DFT results

Q: What does WC give for TaCoNi$_{2}$ in Amm2, no. 38?
A: The average DOS within approximately ±0.2 eV of the Fermi level is 0.401 states/eV per atom.

Q: What does HSE06 give for a pair made of a Ti dopant on an Al site and a Zr dopant on an Al site (Ti$_{Al}$–Zr$_{Al}$) in aluminium nitride (AlN) (remark: another spin is within 0.1 eV)?
A: The total magnetic moment in charge state -1 is 1 μ_B.

Task: estimate the r²SCAN+rVV10 result for C$_{24}$H$_{36}$N$_{2}$O$_{4}$S$_{2}$ in P$\bar{1}$, no. 2.
Answer: electron m* at 10° relative to the a axis 1.6 m_e and conduction-band effective mass at 2° to the b direction 6.5 m_e

Q: What does r2SCAN give for BaMg$_{2}$AuGe in I4mm, no. 107?
A: The σ$_{abs}$/V for a small spherical nanoparticle in water at λ = 400–700 nm is 17 μm²/μm³ and the σ$_{abs}$/V for a small spherical nanoparticle in water at λ = 700–1350 nm is 6.2 μm²/μm³.